Computed values

Calculations on MnO3V [Cmcm] with r²SCAN+U yield a manganese site moment of 4.01 μB and a vanadium site moment of 0.83 μB. Calculations on CuI6Rb2V [C2] with r²SCAN+U+rVV10 yield a copper site moment of -0.06 μB and a vanadium site moment of 2.07 μB. Calculations on HfMnNi6 [P4/mmm] with r2SCAN yield a hafnium site moment of -0.08 μB and a manganese site moment of 3.71 μB. With r²SCAN+rVV10, we obtain for GeKSe3V [P2_1/m] a vanadium site moment of 1.86 μB. With r²SCAN+rVV10, we obtain for C4H10Cl4NbS2 [P2_1] a niobium site moment of 0.56 μB. With r2SCAN, we obtain for Co5FeNi12 [Cmmm] an iron site moment of 3.05 μB. With r2SCAN, we obtain for Li4Pu3S8Sb [R-3m] a plutonium site moment of 4.72 μB. Calculations on CaF8Na2Np [I-4m2] with r2SCAN yield a neptunium site moment of 2.64 μB.